Calculated properties

[r2SCAN meta-GGA] Fe₂Co₃Ge (P3̄m1, No. 164): mean energy of a set of vacancies = 1.14 eV
[r2SCAN meta-GGA] MnFe₂Co₃ (P4/mmm, No. 123): mean energy of a set of vacancies = 2.26 eV
[r2SCAN meta-GGA] Th₃Tl₅ (Cmcm, No. 63): mean energy of a set of vacancies = 0.96 eV
[r2SCAN meta-GGA] Zr₉Ga₂C₆ (P3̄1m, No. 162): mean energy of a set of vacancies = 3.02 eV